DFT results

Compound & Space group & Functional & B$_0$ [GPa] \\
\hline
Cu7 O48 Ru1 Y24 & P1 & r2SCAN+U & 150 \\
SrCeP2 & R-3m & r2SCAN+rVV10 & 68 \\
Ce2(C3H2O6)3·6H2O & R32 & r2SCAN+rVV10 & 39 \\
Al2 Cu1 Pd5 & Pbam & r2SCAN & 178 \\
Ge1 S3 Y4 & R$\bar{3}$m & r2SCAN & 84 \\
V2GaGe & P63/mmc & PET-OMAD-S (machine-learned potential) & 125 \\
Ag1 Cs1 Mg1 Se2 & Cmme & optPBE-vdW & 20 \\
Fe8 Ta1 Ti3 & R3m & r2SCAN & 159 \\